* tetragonal HfTi₂InB (hafnium titanium indium boride) [P4/mmm, no. 123]: PBEsol+DMFT electronic heat capacity coefficient 9.690 mJ/(mol K²)
* orthorhombic Al-Nb-W-Ag compound Al₃NbW₂Ag₂ [Pmm2, no. 25], P = 3 GPa: PBEsol+DMFT electronic heat capacity coefficient 7.920 mJ/(mol K²)
* orthorhombic Sc₂Te (scandium telluride) [Pnma, no. 62]: r2SCAN, harmonic, at constant volume r2SCAN harmonic phonon heat capacity at 298 K 70.8 J/(mol K)
* NiPdCuAu [I-4m2]: r2SCAN meta-GGA ΔE_hull 80 meV atom⁻¹, E_coh per atom 4.04 eV per atom, DOS at the Fermi level 0.62 per eV per atom, unrenormalized Sommerfeld coefficient γ0 5.84 mJ/(mol K²), ρ 12.89 g/cm^3, ΔEf with SOC -0.035 eV per atom
* rhombohedral Mn₂Fe₄GeSi [R3̄m, no. 166]: r2SCAN meta-GGA ΔE_hull 110 meV atom⁻¹, E_coh per atom 4.29 eV per atom, DOS at the Fermi level 0.53 per eV per atom, unrenormalized Sommerfeld coefficient γ0 10.00 mJ/(mol K²), ρ 7.73 g/cm^3
* HfNb2Sn [P4/mmm]: r2SCAN meta-GGA ΔE_hull 59 meV atom⁻¹, E_coh per atom 5.83 eV per atom, DOS at the Fermi level 0.65 per eV per atom, unrenormalized Sommerfeld coefficient γ0 6.08 mJ/(mol K²), ρ 10.26 g/cm^3, ΔEf with SOC -0.209 eV per atom
* rhombohedral Zr₂Rh₃Si (zirconium rhodium silicide) [R3̄m, no. 166]: r2SCAN meta-GGA ΔE_hull 80 meV atom⁻¹, E_coh per atom 6.33 eV per atom, DOS at the Fermi level 0.52 per eV per atom, unrenormalized Sommerfeld coefficient γ0 7.38 mJ/(mol K²), ρ 9.05 g/cm^3
* Nb4ZnB [P4/mcc]: r2SCAN meta-GGA ΔE_hull 51 meV atom⁻¹, E_coh per atom 5.87 eV per atom, DOS at the Fermi level 0.71 per eV per atom, unrenormalized Sommerfeld coefficient γ0 10.08 mJ/(mol K²), ρ 8.12 g/cm^3
* tetragonal Zr₂FeIr₂CoAl₂ [P4̄m2, no. 115]: PBEsol+DMFT electronic heat capacity coefficient 19.016 mJ/(mol K²)
* NaPO3NH3 [P63]: r2SCAN meta-GGA CV,m at 50 K 16.2 J/(mol K), CV,m at 100 K 48.6 J/(mol K), CV,m at 200 K 88.2 J/(mol K), CV,m at 298 K 113.4 J/(mol K), CV,m at 600 K 158.4 J/(mol K), CV,m at 1000 K 186.3 J/(mol K)
* Ta2TiWC3 [R3m]: PBEsol+DMFT electronic heat capacity coefficient 9.058 mJ/(mol K²)
* La2TiNbGe2 [P-4m2]: PBEsol+DMFT electronic heat capacity coefficient 17.838 mJ/(mol K²)
* RhCu4Au3 [I4/mmm]: r2SCAN meta-GGA ΔE_hull 15 meV atom⁻¹, E_coh per atom 3.94 eV per atom, DOS at the Fermi level 0.34 per eV per atom, unrenormalized Sommerfeld coefficient γ0 6.40 mJ/(mol K²), ρ 14.04 g/cm^3, ΔEf with SOC -0.043 eV per atom
* trigonal SrCa₂S₃ (strontium calcium sulfide) [P3̄m1, no. 164]: r2SCAN meta-GGA lowest Γ-point phonon frequency excluding acoustic modes (imaginary reported as negative) 105.8 1/cm, isotropically averaged linear thermal expansion coefficient (TEC) at 300 K 12.87 ×10⁻⁶ K⁻¹, α⊥c(300 K) 12.90 ×10⁻⁶ K⁻¹, linear expansion coefficient α∥c at 300 K 12.79 ×10⁻⁶ K⁻¹, mean Gruneisen parameter ⟨γ⟩ (300 K) 1.434, molar heat capacity at constant pressure and 300 K 141.54 J/(mol K)
* tetragonal Mg-Ru-Sn compound MgRu₂Sn₂ [P4/mbm, no. 127], (100) surface, film thickness 3.7 Å: PBEsol+DMFT electronic heat capacity coefficient 12.615 mJ/(mol K²)
* hexagonal Ca-Ir-In compound Ca₂IrIn₃ [P6₃/mmc, no. 194]: r2SCAN meta-GGA ΔE_hull 41 meV atom⁻¹, E_coh per atom 3.62 eV per atom, DOS at the Fermi level 0.45 per eV per atom, unrenormalized Sommerfeld coefficient γ0 6.42 mJ/(mol K²), ρ 7.40 g/cm^3, ΔEf with SOC -0.545 eV per atom